Computed values

[r2SCAN+rVV10] 4H SiC(0001)B with a hcp Lu(0001) overlayer, fit 2: shortest nearest-neighbor distance across the interface = 2.32 angstrom, dipole potential step across the interface = -0.677 eV
[r2SCAN+rVV10] Cs2Li2PaTe4 (space group C2/m): ΔHf = -1.3 eV/atom